Computed values

## Ta2NaKO5F2 [Ima2, no. 46]
r2SCAN results
total spin moment: 0.00 μB/formula unit

## TiV2Si [F-43m]
r2SCAN results
total spin moment: 0.00 μB/formula unit